{"formula": "CdZn₂S₂Se", "sg": "R3m", "xc": "PBEsol+D3(BJ)", "conventional cell volume (hexagonal axes, 18 atoms) [Å³]": 381.5, "volume per atom [Å³]": 21.19}
{"formula": "AsCl₃", "sg": "R-3", "xc": "rev-vdW-DF2", "conventional cell volume (hexagonal axes, Z = 6) [Å³]": 685.7}
{"formula": "RbCrCl₃", "sg": "C2/c", "xc": "r2SCAN+U+rVV10", "conventional cell volume [Å³]": 1038, "number of atoms in the cell": 40}
{"formula": "In₃Ga₂P₂Sb₃", "sg": "R3m", "xc": "DFT (r2SCAN)", "conventional cell volume (hexagonal axes) [Å³]": 870.6, "number of formula units Z": 3}
{"formula": "BeCdHgS₃", "sg": "Cm", "xc": "DFT (r2SCAN)", "conventional cell volume [Å³]": 255.9, "number of formula units Z": 2}
{"formula": "Sr₃VPO₈", "sg": "R3m", "xc": "r2SCAN+D3(BJ)-ATM", "conventional cell volume (hexagonal axes, Z = 3) [Å³]": 519.1}
{"formula": "Al₃InAsSb₃", "sg": "Cm", "xc": "MACE-MPA-0 (machine-learned potential)", "conventional cell volume [Å³]": 471.8, "number of formula units Z": 2}
{"formula": "rutile VO₂", "sg": "P4₂/mnm", "xc": "DFT (r2SCAN)", "conventional cell volume (Z = 2) [Å³]": 58.34}
{"formula": "Zr₃S₂Se₄", "sg": "P3m1", "xc": "r2SCAN+D3(BJ)", "conventional cell volume (9 atoms) [Å³]": 221.2}
{"formula": "La₆AlTe₂", "sg": "P-62m", "xc": "DFT (PBEsol)", "conventional cell volume (Z = 1) [Å³]": 276.0}
{"formula": "Mg₅OsTe₃₆O₇₈", "sg": "P3", "xc": "DFT (r2SCAN)", "conventional cell volume (Z = 1) [Å³]": 1726}
{"formula": "La₄CoPdN₄", "sg": "Cmmm", "xc": "SevenNet-0 (machine-learned potential)", "conventional cell volume (20 atoms) [Å³]": 357.0}
{"formula": "Hg4CdS5", "sg": "R3m", "xc": "Stillinger-Weber (force field)", "conventional cell volume (hexagonal axes, 30 atoms) [Å³]": 752.1}
{"formula": "PbSn₂", "sg": "P2", "xc": "PET-MAD-S 1.6 (machine-learned potential)", "conventional cell volume (12 atoms) [Å³]": 351.5}
{"formula": "OsPt₈Ga₇Sn₈", "sg": "F-43m", "xc": "DFT (r2SCAN)", "conventional cell volume (96 atoms) [Å³]": 1904, "volume per atom [Å³]": 19.83}
{"formula": "PbEuTe₂", "sg": "P4/mmm", "xc": "r2SCAN+rVV10", "conventional cell volume [Å³]": 138.5, "number of formula units Z": 1}
{"formula": "Ba₂RhPd", "sg": "R3m", "xc": "PET-OMAD-S (machine-learned potential)", "conventional cell volume (hexagonal axes) [Å³]": 445.2, "number of atoms in the cell": 12}
{"formula": "KCl2", "sg": "C2/m", "xc": "DFT (PBEsol)", "conventional cell volume [Å³]": 368.6, "number of atoms in the cell": 12}
{"formula": "SrPd₅", "sg": "P6/mmm", "xc": "WC", "conventional cell volume [Å³]": 108.7, "number of formula units Z": 1}
{"formula": "UPt₂Al₃", "sg": "P6/mmm", "xc": "MACE-MPA-0 (machine-learned potential)", "remark": "not the ground state", "conventional cell volume (6 atoms) [Å³]": 105.0, "volume per atom [Å³]": 17.49}
{"formula": "C₂₆H₁₆Te₂", "sg": "P2/c", "xc": "r2SCAN+D3(BJ)", "conventional cell volume [Å³]": 1003, "number of formula units Z": 2}
{"formula": "KAg₂SbSe₄", "sg": "I-42m", "xc": "r2SCAN+rVV10", "conventional cell volume (Z = 2) [Å³]": 445.6, "volume per atom [Å³]": 27.85}
{"formula": "HfZrMo₂O₁₀", "sg": "P-1", "xc": "hybrid DFT (HSE06)", "conventional cell volume [Å³]": 242.6, "number of atoms in the cell": 14, "volume per atom [Å³]": 17.33}
{"formula": "Ga₂GeAt₆", "sg": "R3", "xc": "r2SCAN+rVV10", "conventional cell volume (hexagonal axes, Z = 3) [Å³]": 1092}
{"formula": "PbGeSi14", "sg": "P-42m", "xc": "GFN1-xTB (tight binding)", "conventional cell volume (Z = 1) [Å³]": 370.0}
{"formula": "Al₃In₃Ga₂P₂As₆", "sg": "Cm", "xc": "PET-MAD-S 1.6+D3(BJ) (machine-learned potential)", "conventional cell volume (32 atoms) [Å³]": 763.0}
{"formula": "Rb₂TeO₂F₄", "sg": "C2/m", "xc": "r2SCAN+D4", "conventional cell volume [Å³]": 299.5, "number of atoms in the cell": 18}
{"formula": "SrCu₃O₄", "sg": "P4/mmm", "xc": "DFT (r2SCAN)", "conventional cell volume [Å³]": 106.2, "number of atoms in the cell": 8}
{"formula": "ScGe₂", "sg": "Cmcm", "xc": "DFT (LDA)", "conventional cell volume (Z = 4) [Å³]": 207.0, "volume per atom [Å³]": 17.25}
{"formula": "ScSbO₄", "sg": "P2/c", "xc": "r2SCAN+rVV10", "conventional cell volume [Å³]": 281.5, "number of atoms in the cell": 24}
{"formula": "Ti₄NbWAl₆", "sg": "C2/m", "xc": "DFT (r2SCAN)", "conventional cell volume (Z = 2) [Å³]": 381.6}
{"formula": "Y₂ScPt₆Pd₃", "sg": "C2/m", "xc": "hybrid DFT (HSE06)", "conventional cell volume (Z = 2) [Å³]": 399.9}